At the OFR2 level, Hf$_{2}$Nb$_{2}$In in I4/mmm, #139 shows a cell volume V of 197.9 Å³ and a number of formula units Z of 2.
At the DFT (PBEsol) level, InMnGaF$_{6}$ in P312, #149 shows a cell volume V of 147.1 Å³, a number of atoms in the cell of 9 and a volume per atom of 16.35 Å³.
According to MACE-MPA-0 (machine-learned potential), La$_{2}$FeAlO$_{6}$ in R-3, #148 (remark: not the ground state) has a cell volume V (hexagonal axes, Z = 3) of 355.5 Å³ and a volume per atom of 11.85 Å³.
According to hybrid DFT (HSE06), Cr2O3 in R-3c has a cell volume V (hexagonal axes) of 288.3 Å³ and a number of formula units Z of 6.
At the rigid-ion Morse (force field) level, Sr2GeO4 in I4/mmm shows a cell volume V of 184.0 Å³ and a number of formula units Z of 2.
At the DFT (r2SCAN) level, AlB2-type zirconium diboride in P6/mmm, #191 shows a cell volume V of 30.87 Å³ and a number of atoms in the cell of 3.
At the DFT (r2SCAN) level, β-zirconium monosilicide in Cmcm, #63 shows a cell volume V of 141.0 Å³ and a number of atoms in the cell of 8.
According to DFT (PBEsol), B3 titanium nitride has a cell volume V of 94.39 Å³, a number of atoms in the cell of 8 and a volume per atom of 11.80 Å³.
According to DFT (PBEsol), InAlAsP in Pmmn, #59 has a cell volume V of 155.0 Å³ and a number of formula units Z of 2.
According to DFT (r2SCAN), Zr$_{3}$B$_{2}$N$_{2}$ in P-6m2, #187 has a cell volume V of 79.10 Å³ and a number of atoms in the cell of 7.
At the DFT (r2SCAN) level, RbLaO(CO$_{3}$) in P-6m2, #187 shows a cell volume V (Z = 1) of 114.0 Å³.
According to vdW-DF-cx, marcasite-type iron diselenide has a cell volume V (6 atoms) of 96.96 Å³.
At the DFT (r2SCAN) level, ZnB12C2 in Imma shows a cell volume V (60 atoms) of 433.2 Å³ and a volume per atom of 7.220 Å³.
According to optB88-vdW, GeSiCSn in Pmm2, #25 has a cell volume V (4 atoms) of 75.80 Å³.
According to PET-MAD-S 1.6+D3(BJ) (machine-learned potential), ordered HgTe$_{0.5}$Se$_{0.5}$ in P-4m2, #115 has a cell volume V of 128.1 Å³ and a number of atoms in the cell of 4.
At the DFT (PBEsol) level, CdLa$_{2}$VO$_{6}$ in R-3, #148 shows a cell volume V (hexagonal axes, 30 atoms) of 387.8 Å³.
At the vdW-DF2 level, RbFeF6 in R-3m shows a cell volume V (hexagonal axes, Z = 3) of 379.6 Å³.
At the r2SCAN+U level, NaLaNiRuO6 in C2/c shows a cell volume V (Z = 4) of 464.8 Å³ and a volume per atom of 11.62 Å³.
At the DFT (r2SCAN) level, Ta5VW4 in P4/mmm shows a cell volume V of 166.9 Å³, a number of formula units Z of 1 and a volume per atom of 16.69 Å³.
At the CHGNet 0.3.0 (machine-learned potential) level, ordered K$_{0.25}$Na$_{0.75}$H in Pm-3m, #221 shows a cell volume V (8 atoms) of 125.5 Å³ and a volume per atom of 15.68 Å³.
According to r2SCAN+SOC, thallium periodate in I4$_{1}$/a, #88 has a cell volume V of 440.9 Å³ and a number of formula units Z of 4.
At the DFT (r2SCAN) level, AlNbO$_{3}$ in P-6m2, #187 shows a cell volume V of 50.95 Å³ and a number of atoms in the cell of 5.
According to DFT (PBEsol), ordered Ge$_{0.25}$Si$_{0.75}$ in R3m, #160 has a cell volume V (hexagonal axes, 12 atoms) of 247.4 Å³.
At the optPBE-vdW level, Cs$_{2}$PdH$_{4}$ in P4$_{2}$/mnm, #136 shows a cell volume V of 344.6 Å³ and a number of formula units Z of 2.
According to MACE-MPA-0 (machine-learned potential), Ba$_{3}$Mg$_{3}$AsN$_{2}$H$_{3}$ in R3, #146 has a cell volume V (hexagonal axes) of 693.3 Å³, a number of formula units Z of 3 and a volume per atom of 19.26 Å³.
At the DFT (r2SCAN) level, NaGa$_{2}$ in Imma, #74 shows a cell volume V (12 atoms) of 243.4 Å³ and a volume per atom of 20.28 Å³.
At the MACE-MPA-0 (machine-learned potential) level, CoNiCuAl$_{3}$ in Pm, #6 shows a cell volume V (12 atoms) of 146.1 Å³ and a volume per atom of 12.17 Å³.
At the DFT (r2SCAN) level, CsNaCdO$_{2}$ in C2/m, #12 shows a cell volume V (Z = 4) of 389.6 Å³.
According to DFT (r2SCAN), Ag5In2O6 in P-31m has a cell volume V (13 atoms) of 183.8 Å³.
At the DFT (PBEsol) level, CaAg$_{2}$Ga in Pnma, #62 shows a cell volume V of 321.6 Å³, a number of formula units Z of 4 and a volume per atom of 20.10 Å³.
According to PET-OMat-S (machine-learned potential), Ta7Ir6 in R-3m has a cell volume V (hexagonal axes, 39 atoms) of 648.9 Å³ and a volume per atom of 16.64 Å³.
According to DFT (r2SCAN), Mg3Y3AuSi2 in P-62m has a cell volume V of 195.0 Å³ and a number of formula units Z of 1.